NiCuSb₂ [#164], +2% biaxial strain in the (11-20) plane, other dimensions held / optB88-vdW / N(E) within ~0.2 eV of EF 0.387 states/eV per atom / mean carrier speed at the Fermi energy 7.224 10⁵ m/s
Au3InBi [P3m1] / r²SCAN / N(E) within ~0.2 eV of EF 0.322 states/eV per atom
TiMoCu [#129], -1.5% biaxial strain in the (100) plane / PBEsol / N(E) within ~0.2 eV of EF 0.521 states/eV per atom / directionally averaged bare plasma frequency 4.708 eV / direction-averaged ρλ 11.09 10⁻¹⁶ Ω m² / E(ε) − E(0) 6.692 meV atom⁻¹ / average in-plane stress (tensile positive) -5.068 GPa
BaAu₅ [#191] / LDA (remark: doubtful) / N(E) within ~0.2 eV of EF 0.436 states/eV per atom